Computed values

1. La₃CaN₄ in No. 221: r²SCAN magnetic ordering temperature in the mean-field approximation 218 K, Weiss temperature 218 K
2. PbFr₂Cl₄ in No. 139: r²SCAN+rVV10 splitting of the top two valence bands 1.63 eV
3. CrK₂H₂F₈ in No. 14: r²SCAN+U hull distance 0.0 meV atom⁻¹, theoretical density 2.68 g/cc
4. Zr₃Sc₂N₄ in No. 164: r²SCAN, for the best-conducting or the mean polarisation (remark: above a zero of ε1 at 0.38 eV that is too damped to count) lowest plasmon energy (best-conducting or mean polarization) 14.71 eV